DFT results

r2SCAN gives Pb2Zn3S3Se2 (R3m) a unit cell volume (hexagonal axes, 30 atoms) of 777.5 Å³.
TPSS gives Bi2AsSeCl (I-4m2) a cell volume (10 atoms) of 277.8 Å³.
r2SCAN+rVV10 predicts that CsPmCdSe₃ (No. 63) has a cell volume (Z = 4) of 770.2 Å³.
PBE gives Cu2PbGeO4 (P-3m1) a unit cell volume (Z = 1) of 122.5 Å³.
SCAN+rVV10 predicts that SnTe₂ (No. 164) (remark: doubtful: it relaxed to a cell whose proportions differ from the given one's by over 8%) has a volume of the conventional unit cell (3 atoms) of 91.12 Å³.
PBE gives CaMgF4 (Pmmn) a volume of the unit cell of 145.9 Å³ and a number of formula units Z of 2.
rev-vdW-DF2 predicts that Zr₅Se₈Te₂ (No. 156) has a unit cell volume of 390.8 Å³ and a number of atoms in the cell of 15.
r2SCAN predicts that PtCu₂ (No. 164) has a unit cell volume (Z = 1) of 39.14 Å³.